Simulation summary

At the r2SCAN meta-GGA level, Mn2GaV2Se8 in Imm2, #44 shows a Drude plasma frequency of 0.62 eV, a square root of the mean-square Fermi velocity of 1.21 ×10⁵ m/s, a ρ_0λ product of 173 ×10⁻¹⁶ Ω m², a lowest plasma frequency ω_p of 0.48 eV, a highest plasma frequency ω_p in any direction of 0.81 eV and a ρ × λ (best axis) of 107 ×10⁻¹⁶ Ω m².
At the r2SCAN meta-GGA level, Ba5Si4 in C2/m, #12 shows a Drude plasma frequency of 0.97 eV, a square root of the mean-square Fermi velocity of 2.29 ×10⁵ m/s, a ρ_0λ product of 135 ×10⁻¹⁶ Ω m², a lowest plasma frequency ω_p of 0.86 eV, a highest plasma frequency ω_p in any direction of 1.07 eV and a ρ × λ (best axis) of 123 ×10⁻¹⁶ Ω m².
At the r2SCAN meta-GGA level, Li3PaPu2Se6 in C2/m, #12 shows a Drude plasma frequency of 0.53 eV, a square root of the mean-square Fermi velocity of 0.58 ×10⁵ m/s, a ρ_0λ product of 113 ×10⁻¹⁶ Ω m², a lowest plasma frequency ω_p of 0.33 eV, a highest plasma frequency ω_p in any direction of 0.65 eV and a ρ × λ (best axis) of 76.6 ×10⁻¹⁶ Ω m².
According to r2SCAN meta-GGA, CuV3O8 in Cm, #8 has a Drude plasma frequency of 0.81 eV, a square root of the mean-square Fermi velocity of 0.86 ×10⁵ m/s, a ρ_0λ product of 75.2 ×10⁻¹⁶ Ω m², a lowest plasma frequency ω_p of 0.33 eV, a highest plasma frequency ω_p in any direction of 1.28 eV and a ρ × λ (best axis) of 33.9 ×10⁻¹⁶ Ω m².
At the r2SCAN meta-GGA level, Mo3Cr5 in Cmmm, #65 shows a Drude plasma frequency of 3.51 eV, a square root of the mean-square Fermi velocity of 5.60 ×10⁵ m/s, a ρ_0λ product of 23.4 ×10⁻¹⁶ Ω m², a lowest plasma frequency ω_p of 2.08 eV, a highest plasma frequency ω_p in any direction of 4.14 eV and a ρ × λ (best axis) of 16.9 ×10⁻¹⁶ Ω m².
At the r2SCAN meta-GGA level, LaNiPdZn in R3m, #160 shows a Drude plasma frequency of 4.14 eV, a square root of the mean-square Fermi velocity of 4.95 ×10⁵ m/s, a ρ_0λ product of 15.3 ×10⁻¹⁶ Ω m², a lowest plasma frequency ω_p of 3.09 eV, a highest plasma frequency ω_p in any direction of 4.58 eV and a ρ × λ (best axis) of 13.0 ×10⁻¹⁶ Ω m².
At the r2SCAN meta-GGA level, Cu3GeS4 in I-42m, #121 shows a Drude plasma frequency of 2.90 eV, a square root of the mean-square Fermi velocity of 3.07 ×10⁵ m/s, a ρ_0λ product of 20.1 ×10⁻¹⁶ Ω m², a lowest plasma frequency ω_p of 2.86 eV, a highest plasma frequency ω_p in any direction of 2.92 eV and a ρ × λ (best axis) of 19.4 ×10⁻¹⁶ Ω m².
At the r2SCAN meta-GGA level, Ta3Nb2W4 in C2/m shows a Drude plasma frequency of 6.38 eV, a square root of the mean-square Fermi velocity of 5.86 ×10⁵ m/s, a ρ_0λ product of 7.86 ×10⁻¹⁶ Ω m², a lowest plasma frequency ω_p of 5.55 eV, a highest plasma frequency ω_p in any direction of 7.25 eV and a ρ × λ (best axis) of 6.11 ×10⁻¹⁶ Ω m².